We ran r²SCAN on Ba3 In4 Sn2 in C2/m, monoclinic and found that its real part of the dielectric function at 633 nm is 3.8 and its absorptive part ε_2 of the complex permittivity for 633 nm light is 19.
When Y2GeS in I41/amd is calculated with r²SCAN, the real part of the dielectric function at 633 nm is 4.2 and the absorptive part ε_2 of the complex permittivity for 633 nm light is 10.
We ran r²SCAN on Y2Pt6Ge in C2/m and found that its real part of the dielectric function at 633 nm is -0.73 and its absorptive part ε_2 of the complex permittivity for 633 nm light is 23.
We ran r²SCAN on SrPdGe2Si in I4mm and found that its real part of the dielectric function at 633 nm is -2.2 and its absorptive part ε_2 of the complex permittivity for 633 nm light is 13.
When Cu1 Y1 Zn6 in R3̄m, rhombohedral is calculated with r²SCAN, the real part of the dielectric function at 633 nm is -7.6 and the absorptive part ε_2 of the complex permittivity for 633 nm light is 12.
When Ir1 O4 Sr2 in I4/mmm, tetragonal is calculated with r²SCAN, the real part of the dielectric function at 633 nm is 3.6 and the absorptive part ε_2 of the complex permittivity for 633 nm light is 0.25.
When Y3SbAs2 in Immm is calculated with r²SCAN+rVV10, the real part of the dielectric function at 633 nm is 8.6 and the absorptive part ε_2 of the complex permittivity for 633 nm light is 10.
When Pd1 Rh7 in Fm3̄m, cubic is calculated with r²SCAN, the real part of the dielectric function at 633 nm is -38 and the absorptive part ε_2 of the complex permittivity for 633 nm light is 29.
When Ag1 Ga1 Sn1 in Imm2, orthorhombic is calculated with r²SCAN, the real part of the dielectric function at 633 nm is -14 and the absorptive part ε_2 of the complex permittivity for 633 nm light is 27.
When C2 N1 Ti3 in Immm, orthorhombic is calculated with r²SCAN, the real part of the dielectric function at 633 nm is 7.4 and the absorptive part ε_2 of the complex permittivity for 633 nm light is 9.0.
We ran r²SCAN+U on Bi2Fe2O7 in Fd-3m and found that its real part of the dielectric function at 633 nm is 8.6 and its absorptive part ε_2 of the complex permittivity for 633 nm light is 3.7.
We ran r²SCAN on Ba1 F1 Nb4 O5 in P4/mmm, tetragonal and found that its real part of the dielectric function at 633 nm is 7.7 and its absorptive part ε_2 of the complex permittivity for 633 nm light is 7.3.